DFT results

Calculations on LiAlSn2As4 [Pc] with r2SCAN meta-GGA yield a formation energy from the elements of -0.35 eV/atom.
With r2SCAN+rVV10, we obtain for RbAgS [Cmcm] a computed direct band gap of 2.75 eV.
Calculations on NiCrF6 [Pn-3] with HSE06 hybrid DFT yield a formation energy from the elements of -2.55 eV/atom.
Calculations on TiNbCP [P4/mmm] with DFT (PBEsol) yield a computed VBM–CBM gap of 0.00 eV.
Calculations on MoO(P2O7) [P1] with r2SCANh yield a total magnetic moment per atom of 0.00 Bohr magnetons per atom.
Calculations on CaIr2B2 [Fddd] with r2SCAN+rVV10 yield an α_sol (flat surface) of 54 %, an intermediate-to-maximum principal plasma frequency ratio of 0.73 and a spectrally averaged (400–700 nm) volume-normalised absorption of a small nanosphere in water of 12.2 μm² per μm³.
Calculations on CuRu3 [P4/mmm] with DFT (PBEsol) yield an electrical resistivity at 300 K of 17.9 μΩ-cm.
With MEAM (force field), we obtain for C11b Ti2Pd (biaxially strained by +1.5% in the (001) plane, cell otherwise fixed) (remark: doubtful: it relaxed to a cell whose proportions differ from the given one's by over 8%) a lowest zone-center optical phonon frequency (negative if imaginary) of 178.1 cm-1.